r²SCAN+rVV10 gives CaSbO2I [I4mm] an E_f of -2.03 eV per atom. PET-OMAD, quasi-harmonic to first order (on a structure that the potential relaxed and DFT didn't) gives GeTa4O12 [I-4] an orientationally averaged coefficient of linear thermal expansion α at 300 K from a machine-learned interatomic potential of 1.7 ×10⁻⁶ K⁻¹, a MLIP-predicted mean CLTE, 300 K to 1000 K of 2.7 ×10⁻⁶ K⁻¹, a MLIP-predicted mode-averaged Gruneisen parameter at T = 300 K of 0.29, a MLIP-predicted coefficient of thermal expansion αa at 300 K of 2.7 ×10⁻⁶ K⁻¹, a linear thermal expansion coefficient along the b axis at 300 K from a machine-learned potential of 2.7 ×10⁻⁶ K⁻¹ and a thermal expansion coefficient along the c axis at 300 K from a machine-learned potential of -0.5 ×10⁻⁶ K⁻¹.